Simulation summary

At the r2SCAN+rVV10 level, tetragonal Sc2Pt2Sn (P4/mbm, no. 127) shows a theoretical density of 10.58 g/cc, a cohesive energy of 5.99 eV atom⁻¹ and a density of states at the Fermi level of 0.509 per eV per atom. At the DFT-r2SCAN level, Na7Pd2As (C2/m) shows a theoretical density of 2.76 g/cc, an energy relative to competing phases of 103 meV per atom, a cohesive energy of 2.03 eV atom⁻¹ and a density of states at the Fermi level of 0.34 per eV per atom. At the DFT-r2SCAN level, monoclinic Y2MnRuO6 (P2_1/c, no. 14) shows a theoretical density of 6.43 g/cc and a cohesive energy of 6.20 eV atom⁻¹. At the DFT-r2SCAN level, LaTi6Rh4 (P4/nmm) shows a theoretical density of 7.43 g/cc, a cohesive energy of 5.54 eV atom⁻¹ and a density of states at the Fermi level of 0.726 per eV per atom. At the r2SCAN+rVV10 level, Ca5GeAs2 (Ama2) shows a theoretical density of 3.28 g/cc, an energy relative to competing phases of 15 meV per atom, a cohesive energy of 3.78 eV atom⁻¹ and a density of states at the Fermi level of 0.04 per eV per atom. At the DFT-r2SCAN level, monoclinic tin tungstate (C2/c, no. 15) shows a theoretical density of 6.82 g/cc, an energy relative to competing phases of 75 meV per atom and a cohesive energy of 5.71 eV atom⁻¹. According to DFT-r2SCAN, rhombohedral TaVC2 (R-3m, no. 166) has a theoretical density of 10.48 g/cc, an energy relative to competing phases of 62 meV per atom and a density of states at the Fermi level of 0.35 per eV per atom. According to r2SCAN+rVV10, Rb2CdIn4As (Pmmn) has a theoretical density of 5.66 g/cc, an energy relative to competing phases of 43 meV per atom, a cohesive energy of 2.39 eV atom⁻¹ and a density of states at the Fermi level of 0.22 per eV per atom. According to DFT-r2SCAN, monoclinic BiCuF6 (P2_1/c, no. 14) has a theoretical density of 5.28 g/cc. According to DFT-r2SCAN, tetragonal LaRh2P2 (P4/nmm, no. 129) has a theoretical density of 7.96 g/cc, an energy relative to competing phases of 2 meV per atom, a cohesive energy of 5.55 eV atom⁻¹ and a density of states at the Fermi level of 0.50 per eV per atom. According to DFT-r2SCAN, cubic YbPd3H (Pm-3m, no. 221) has a theoretical density of 11.75 g/cc, an energy relative to competing phases of 17 meV per atom and a cohesive energy of 3.99 eV atom⁻¹. According to DFT-r2SCAN, Rb2AgRhF6 (Fm-3m) has a theoretical density of 5.04 g/cc, an energy relative to competing phases of -38 meV per atom and a cohesive energy of 3.77 eV atom⁻¹.